Computed values

At the r2SCAN level, ordered In0.5Ga0.5O [No. 166] shows a density of 7.22 g/cm³, an energy above competing phases of 253 meV/atom, a cohesive energy of 4.17 eV/atom and a states at Fermi level of 0.10 per eV per atom.
According to r2SCAN, Y2ZnB2 [No. 65] has a field gradient Vzz (Y) of 3.98 ×10²¹ V/m², a field gradient's asymmetry (Y) of 0.07, a field gradient Vzz (Zn) of 2.52 ×10²¹ V/m², a field gradient's asymmetry (Zn) of 0.46, a quadrupole coupling size (Zn) of 7.44 MHz and a highest NQR line (Zn) of 2.15 MHz.